r²SCAN with HSE06 band edges predicts that an erbium atom occupying a copper lattice site in Cu6Zn3Sn3Se4S8 in #8 (4b site (0.34, 0.24, 0.67), under growth conditions most favorable to the defect) (remark: further charges may be stable) has a formation energy with Fermi level in mid gap of 2.27 eV.

r²SCAN+rVV10 with HSE06 band edges predicts that the Sb vacancy (V_Sb) in B3 AlSb (in the growth regime where the defect forms most readily) (remark: further charges may be stable) has a formation energy with Fermi level in mid gap of 3.41 eV.

r²SCAN with HSE06 band edges gives the H interstitial (H_i) in perovskite InBiO3 in Pna21 (in the growth regime where the defect forms most readily) a formation energy with Fermi level in mid gap of 0.77 eV.

r²SCAN+rVV10 with HSE06 band edges gives Br substituting for Se (Br_Se) in In2BiSe4 in P4/nnc (in the growth regime where the defect forms most readily) (remark: further charges may be stable) a formation energy with Fermi level in mid gap of 0.55 eV.

r²SCAN with HSE06 band edges gives interstitial O in AgInW2O8 in P2/c (in the growth that favours it most) (remark: further charges may be stable) a formation energy with Fermi level in mid gap of 2.59 eV.

r²SCAN with HSE06 band edges predicts that interstitial O in Ca4LaO(BO3)3 in Cm (in the growth that favours it most) has a formation energy with Fermi level in mid gap of 0.56 eV.

r²SCAN+rVV10 with HSE06 band edges gives Li substituting for Zn (Li_Zn) in InZnAgSe3 in Cm (in the growth regime where the defect forms most readily) (remark: further charges may be stable) a formation energy with Fermi level in mid gap of 0.19 eV.

r²SCAN with HSE06 band edges predicts that Sr vacancy in SrCuScSe2S in Cmcm (in the growth that favours it most) (remark: further charges may be stable) has a formation energy with Fermi level in mid gap of -0.08 eV.

r²SCAN+rVV10 with HSE06 band edges gives the Al vacancy (V_Al) in Al2MgSe4 in R-3m (in the growth regime where the defect forms most readily) (remark: further charges may be stable) a formation energy with Fermi level in mid gap of 1.33 eV.

r²SCAN with HSE06 band edges predicts that Hg vacancy in HgZn2S3 in Fdd2 (in the growth that favours it most) has a formation energy with Fermi level in mid gap of 1.56 eV.

r²SCAN with HSE06 band edges predicts that interstitial H in Al2S3 in I41/amd (in the growth that favours it most) has a formation energy with Fermi level in mid gap of 0.95 eV.

r²SCAN with HSE06 band edges predicts that C vacancy in C in Fd-3m (in the growth that favours it most) has a formation energy with Fermi level in mid gap of 5.93 eV.